## Ta6CN2 (P-31m, No. 162), partner: Cu(111)
r²SCAN+rVV10 results
DFT (r2SCAN+rVV10) work of adhesion to the copper (111) surface: 4.44 J/m^2